Simulation summary

r2SCAN gives orthorhombic dysprosium silver selenide DyAgSe2 (P2_12_12_1) a highest polar LO phonon frequency of 208 cm^-1.
r2SCAN gives a (10-1)-oriented surface of triclinic strontium gallium nitride Sr3Ga3N5 (P-1) (Sr-terminated, with Ga beneath) a γ_surf of 0.87 J/m2.
r2SCAN gives monoclinic scandium rhodium carbide Sc3RhC4 (C2/m) a CIELAB lightness L* of 73, a CIELAB a* of -1, a CIELAB yellow-blue coordinate b* of 5 and a CIELAB chroma C* of 5.
r2SCAN gives orthorhombic silver zinc antimonide AgZnSb (Aem2) an elastic constant C44 of 19.6 GPa, an elastic constant C55 of 4.7 GPa and an elastic constant C66 of 41.5 GPa.
r2SCAN gives IrZn2 (Cmcm) an imaginary dielectric function ε_2 (interband only) at 3 eV of 14 and an imaginary dielectric function ε_2 (interband only) at 5 eV of 11.
r2SCAN gives cubic cesium strontium plutonium oxide Cs2SrPuO6 (Fm-3m) an energy above the ground-state hull of 54 meV per atom, an energy of cohesion of 4.66 eV atom⁻¹, a crystal density of 6.29 g/cm^3 and a formation energy with SOC of -2.393 eV atom⁻¹.
r2SCAN predicts that YScZn (Pnma) has an Y-site V_zz of -0.80 ×10²¹ V/m², an electric field gradient asymmetry η at the yttrium nucleus of 0.91, a Sc-site V_zz of -1.18 ×10²¹ V/m², an electric field gradient asymmetry η at the scandium nucleus of 0.10, an absolute value of the nuclear quadrupole coupling constant of scandium of 6.28 MHz and a maximum scandium nuclear quadrupole resonance (NQR) frequency of 1.34 MHz.
r²SCAN+rVV10 gives monoclinic C8H8CoN4O2S2 (P2_1/c) an average QTAIM atomic volume of Co of 9.7 Å^3, an average QTAIM atomic volume of C of 9.5 Å^3, an average QTAIM atomic volume of O of 12.9 Å^3, an average QTAIM atomic volume of N of 13.2 Å^3, an average QTAIM atomic volume of H of 6.0 Å^3 and an average QTAIM atomic volume of S of 29.5 Å^3.
LDA predicts that tetragonal Fe-Ir compound FeIr3 (P4/mmm) ((001) plane strained biaxially by +1.5%) has a D(E) averaged from about 0.4 eV below to about 0.4 eV above E_F of 1.163 states/eV per atom and a maximum local spin moment of 1.892 Bohr magnetons.
r²SCAN+rVV10 gives BaAlSbS4 (P21/m) an absolute value of the nuclear quadrupole coupling constant of aluminum of 5.86 MHz, a maximum aluminum nuclear quadrupole resonance (NQR) frequency of 1.74 MHz, a Sb-site V_zz of -21.5 ×10²¹ V/m², an electric field gradient asymmetry η at the antimony nucleus of 0.32, an absolute value of the nuclear quadrupole coupling constant of antimony of 283 MHz and a maximum antimony nuclear quadrupole resonance (NQR) frequency of 83.2 MHz.
HSE12s predicts that tetragonal Co-Au compound CoAu3 (P4/mmm) (remark: not the ground state) has a volume of 16.7 Å³/atom.
r²SCAN+rVV10 gives Bi2GeSe4 (R3m) a net magnetic moment μ of 0.00 μB/atom.
r2SCAN predicts that tetragonal Zr-Ti-Co-Ni compound Zr2Ti5Co2Ni (P4/mbm) has an absolute value of the nuclear quadrupole coupling constant of cobalt of 71.7 MHz, a maximum cobalt nuclear quadrupole resonance (NQR) frequency of 15.3 MHz, a Ni-site V_zz of -0.33 ×10²¹ V/m², an electric field gradient asymmetry η at the nickel nucleus of 0.00, an absolute value of the nuclear quadrupole coupling constant of nickel of 1.28 MHz and a maximum nickel nuclear quadrupole resonance (NQR) frequency of 0.641 MHz.
r2SCAN gives tetragonal yttrium copper germanide Y8CuGe5 (I-4) a formation enthalpy of -0.83 eV atom⁻¹.
HSE06 predicts that monoclinic cesium samarium dysprosium selenide Cs3Sm2DySe6 (C2/m) (remark: 4f levels left out) has a calculated smallest valence-to-conduction band separation at the same k-point of 2.98 eV.
MACE-MPA-0 (machine-learned potential) predicts that Ni3PdIn4 (Im-3m) has a softest optical mode frequency at q = 0 (negative if unstable) of 44.72 cm^-1.
r²SCAN+rVV10 gives Y4SiSe2 (Cmcm) a DOS(E_F) of 0.50 per eV per atom.
r²SCAN+U gives a (101)-oriented surface of monoclinic barium vanadium oxide BaV4O9 (P2/c) (terminated by a half layer of BaO5, with 2 O beneath) a magnetic moment within the atomic spheres of the uppermost V atoms of 0.65 Bohr magnetons.
a thermal average over PBEsol's bands (fitted to HSE06's) gives cubic cadmium beryllium selenide Cd3BeSe4 (P-43m) a m*_cond (electrons, HSE06 bands) of 0.156 mₑ.
r2SCAN gives RhTaO4 (I41md) an averaged Rh self-IFC of 474 N/m, an averaged Ta self-IFC of 417 N/m and an averaged O self-IFC of 254 N/m.
r²SCAN + SOC gives holes in Zn2SnSiAs4 (I-4) (remark: The undoped crystal's own electrons and holes change the coefficient by 10 μV/K or more up to 10¹⁸ per cm³ at 900 K, and the second set's often at heavier doping and lower temperature too. Those values hang on the gap, and on giving electrons and holes the same relaxation time. r2SCAN usually makes a gap too narrow. HSE06 gives these bands a gap of 1.31 eV) a S (600 K, doping 1e+18 cm⁻³) of 579 uV/K, a S (600 K, doping 1e+19 cm⁻³) of 383 uV/K, a S (600 K, doping 1e+20 cm⁻³) of 206 uV/K and a S (600 K, doping 1e+21 cm⁻³) of 85 uV/K.
PBEsol gives rhombohedral Be3 Se3 Te4 Zn4 (R3m) a volume of 23.0 Å³/atom.
r2SCAN predicts that orthorhombic Ag1 Cd2 Ga1 Po4 (Pmn2_1) has a G of 12 GPa and a modulus of elasticity of 31 GPa.
r2SCAN gives rhombohedral La-Pt-Cu compound LaPt2Cu (R-3m) a volume-specific absorption cross-section σ_abs/V of a small sphere in H₂O (400–700 nm) of 15 μm²/μm³ and a volume-specific absorption cross-section σ_abs/V of a small sphere in H₂O (700–1350 nm) of 4.5 μm²/μm³.